## Sr4Al6O13 (space group I-43m)
r2SCAN+rVV10 results
unit cell volume: 739.2 Å³
number of atoms in the cell: 46

## Si2CGe (space group R3m)
PET-OMat-S (machine-learned potential) results
unit cell volume (hexagonal axes, 12 atoms): 192.8 Å³

## calcium metaantimonate (CaSb2O6) (space group P4/mmm)
PBEsol results
unit cell volume: 119.8 Å³
number of formula units Z: 1
volume per atom: 13.31 Å³

## YCuO3 (space group Pnma)
SCAN results
unit cell volume: 224.2 Å³
number of atoms in the cell: 20

## ZnAu2PbSn2 (space group R3m)
LDA results
unit cell volume (hexagonal axes): 418.2 Å³
number of formula units Z: 3

## Pt2NiAl (space group I4/mmm)
r²SCAN results
unit cell volume: 109.1 Å³
number of formula units Z: 2
volume per atom: 13.64 Å³

## Fe3Al5 (space group P4/mmm)
PBEsol results
unit cell volume (Z = 1): 97.83 Å³

## CsVOF3 (space group P4bm)
r2SCAN+rVV10 results
unit cell volume: 190.7 Å³
number of atoms in the cell: 12

## scheelite-type calcium selenate
LDA results
unit cell volume: 283.2 Å³
number of atoms in the cell: 24

## Ba3SnO5 (space group P4/mmm)
r²SCAN results
unit cell volume (Z = 1): 159.1 Å³
volume per atom: 17.68 Å³

## Cu2NF (space group I4_1/amd)
SevenNet-l3i5 (machine-learned potential) results
unit cell volume: 170.4 Å³
number of atoms in the cell: 16

## NaLiMo2O2Br2F8 (space group P-1)
rev-vdW-DF2 results
unit cell volume: 530.6 Å³
number of formula units Z: 2

## Ag2TlBiI4Br2 (space group P1)
MACE-MPA-0+D3(BJ) (machine-learned potential) results
unit cell volume (10 atoms): 369.6 Å³
volume per atom: 36.96 Å³

## Eu3Pd4As4 (space group Pmmm)
r²SCAN results
unit cell volume: 228.7 Å³
number of atoms in the cell: 11

## Sr2GaNbO6 (space group R-3m)
r2SCAN+rVV10 results
unit cell volume (hexagonal axes, 60 atoms): 737.4 Å³

## Mn3FeV2F12 (space group Cmm2)
r2SCAN+U results
unit cell volume (Z = 2): 461.5 Å³